Computed values

BaY3Ru (space group No. 194) by r²SCAN -> zz component of the Ba electric-field-gradient tensor in its principal axis system 0.36 ×10²¹ V/m², quadrupole asymmetry parameter for barium 0.00, magnitude of CQ(Ba) 2.05 MHz, Ba NQR frequency ν_NQR (highest line) 1.02 MHz, zz component of the Y electric-field-gradient tensor in its principal axis system -5.86 ×10²¹ V/m², quadrupole asymmetry parameter for yttrium 0.49
HfSiO4 (space group No. 141), complex formed by a silicon antisite on the hafnium site and a hafnium vacancy by r²SCAN (remark: the host may rearrange around Si_Hf–v_Hf(+2); the host may rearrange around Si_Hf–v_Hf(+1)) -> trap level Et − Ev (1+/2+) 0.00 eV
Sr3SnN (space group No. 221) by r2SCAN+rVV10 -> dip position in the reflection spectrum 710 nm, reflectance at the dip 7 %
(10-10) Nb2PdAl3 surface (space group No. 194), 13.5 Å thick film by r²SCAN -> avg. NN distance rNN 2.605 Å, height difference between the highest and lowest nuclei in the film 12.28 Å, shortest interatomic distance 2.428 Å